- Ba2Cu2Se5U in No. 12: r2SCAN+rVV10 energy of formation -1.56 eV per atom
- LaLiO2 in No. 129: r2SCAN energy of formation -2.81 eV per atom
- beryllium molybdate in No. 216: PBEsol energy of formation -2.29 eV per atom
- CsK2Sb in Fm-3m: PET-MAD-S 1.6+D3(BJ) (machine-learned potential) energy of formation -0.62 eV per atom